DFT results

Task: estimate the HSE06 result for ScAg2In4 (space group P4/mmm).
Answer: unit cell volume 155.9 Å³ and number of atoms in the cell 7

Task: estimate the PBEsol result for SrGa5 (space group P6/mmm).
Answer: volume of the conventional unit cell 121.6 Å³, number of formula units Z 1 and volume per atom 20.26 Å³

Task: estimate the r2SCAN+D4 result for wurtzite ZnSe (space group P63mc).
Answer: unit cell volume (Z = 2) 89.98 Å³

Q: What does r²SCAN give for In2Ti4N3 (space group R-3m)?
A: The unit cell volume (hexagonal axes) is 355.1 Å³, the number of formula units Z is 3 and the volume per atom is 13.15 Å³.

Q: What does PET-MAD-S 1.6 (machine-learned potential) give for In3Ga2AsP4 (space group R3m)?
A: The volume of the unit cell (hexagonal axes, 30 atoms) is 721.0 Å³ and the volume per atom is 24.03 Å³.

Q: What does HSE06 give for chalcopyrite-type CuPN2?
A: The volume of the conventional unit cell (Z = 4) is 153.6 Å³.

Task: estimate the r2SCAN+rVV10 result for La8Bi5As (space group I-4).
Answer: unit-cell volume (Z = 2) 925.7 Å³

Task: estimate the PBEsol result for In2Te3 (space group Fddd).
Answer: cell volume (Z = 16) 2500 Å³ and volume per atom 31.25 Å³

Task: estimate the SevenNet-l3i5 (machine-learned potential) result for hcp Ag (space group P63/mmc).
Answer: unit-cell volume (2 atoms) 36.11 Å³

Q: What does SevenNet-l3i5 (machine-learned potential) give for 6H hexagonal perovskite Ba3SrTa2O9?
A: The unit cell volume is 512.7 Å³ and the number of atoms in the cell is 30.

Task: estimate the PET-OMat-S (machine-learned potential) result for Cs2PbGeI6 (space group P4/mmm).
Answer: conventional cell volume (10 atoms) 480.9 Å³

Task: estimate the SG4 result for Pb3BeSSe3 (space group Cm).
Answer: conventional cell volume 417.9 Å³, number of formula units Z 2 and volume per atom 26.12 Å³

Q: What does PBEsol give for Si8C3Ge5 (space group Cm)?
A: The unit cell volume (Z = 2) is 536.7 Å³.

Task: estimate the r²SCAN result for NiIr (space group C2/m).
Answer: unit cell volume 99.60 Å³ and number of atoms in the cell 8

Task: estimate the SevenNet-0 (machine-learned potential) result for SrHfO3 (space group P63/mmc).
Answer: cell volume (Z = 6) 443.7 Å³

Task: estimate the r²SCAN result for NbPt3Si (space group Cmcm).
Answer: unit cell volume 313.4 Å³ and number of formula units Z 4

Q: What does PBEsol give for Nb4MnFe5Al2 (space group Amm2)?
A: The unit cell volume (Z = 2) is 318.6 Å³.

Task: estimate the r²SCAN result for Sc7TaB24O48 (space group P1).
Answer: cell volume 900.0 Å³ and number of formula units Z 1

Task: estimate the PET-OMAD-S (machine-learned potential) result for ordered TaW0.5Mo0.5 (space group F-43m).
Answer: conventional cell volume (16 atoms) 262.6 Å³

Q: What does SCAN+rVV10 give for Co4Mn3Fe (space group Im-3m)?
A: The cell volume V (16 atoms) is 179.9 Å³.

Q: What does rigid-ion Morse (force field) give for Sr3Cr2O6 (space group I4/mmm)?
A: The cell volume is 311.1 Å³, the number of atoms in the cell is 22 and the volume per atom is 14.14 Å³.

Task: estimate the r²SCAN result for CuMn2InS4 (space group Pm).
Answer: cell volume 170.7 Å³ and number of atoms in the cell 8

Task: estimate the r2SCAN+rVV10 result for RbSrCl3 (space group Pnma).
Answer: unit cell volume (Z = 4) 652.4 Å³ and volume per atom 32.62 Å³

Q: What does PBEsol give for Pd2B (space group I4/mcm)?
A: The cell volume V is 138.2 Å³, the number of atoms in the cell is 12 and the volume per atom is 11.52 Å³.